We ran DFT (r2SCAN) on Sc2RuGeSi in C2/m and found that its partial DOS of Sc 3d states at EF per eV and Sc atom is 0.76, its partial DOS of Ru 4d states at EF per eV and Ru atom is 0.51, its partial DOS of Ge 4s states at EF per eV and Ge atom is 0.016, its partial DOS of Ge 4p states at EF per eV and Ge atom is 0.19 and its partial DOS of Si 3p states at EF per eV and Si atom is 0.22.